crystal & symmetry & functional & result \\
\hline
rhombohedral Sr3NiPt5 & R-3m & r²SCAN & unit cell volume (hexagonal axes) 1051 Å³; number of atoms in the cell 54 \\
hexagonal gallium(III) nitride & P6_3/mmc & LDA & unit cell volume 58.87 Å³; number of atoms in the cell 4 \\
tetragonal Nb5Te4 & I4/m & r²SCAN & unit cell volume 399.4 Å³; number of formula units Z 2; volume per atom 22.19 Å³ \\
orthorhombic K24Ir8O33 & Amm2 & r²SCAN & unit cell volume 2292 Å³; number of formula units Z 2 \\
trigonal Ni4Cu5Al3 & P3m1 & PBEsol & unit cell volume (Z = 1) 137.8 Å³ \\
trigonal PdAuPtSn2 & P3m1 & HSE06 & unit cell volume 97.30 Å³; number of formula units Z 1 \\
monoclinic Ti4Co2LiIn4 & P2/m & BEEF-vdW & unit cell volume (Z = 1) 198.8 Å³ \\
tetragonal Ag2MgSnS4 & I-4 & r²SCAN+rVV10 & unit cell volume 376.8 Å³; number of atoms in the cell 16; volume per atom 23.55 Å³ \\
α-platinum(IV) oxide & P-3m1 & LDA & unit cell volume (3 atoms) 33.25 Å³ \\
AlB2-type yttrium diboride & - & PBE & unit cell volume 36.30 Å³; number of formula units Z 1 \\
In6NP2As3 & P3m1 & r²SCAN+D3(BJ)-ATM & unit cell volume 300.3 Å³; number of formula units Z 1; volume per atom 25.02 Å³ \\
B-niobia & C2/c & PBEsol & unit cell volume 336.0 Å³; number of formula units Z 4 \\